{"compound": "monoclinic Ag2 Ba1 S2 Se2 Si1", "space_group": "No. 5", "method": "r2SCAN+rVV10 shifted to the HSE06 gap", "calculated onset energy in excess of the band gap Eg [eV]": 1.34, "lowest photon energy with direct absorption coefficient α_dir ≥ 10 μm⁻¹ [eV]": 3.39, "direct absorption coefficient at 589 nm [per μm]": 0.12, "maximum theoretical PV efficiency for a 0.5-micrometer-thick absorber (direct absorption only) [%]": 5.9}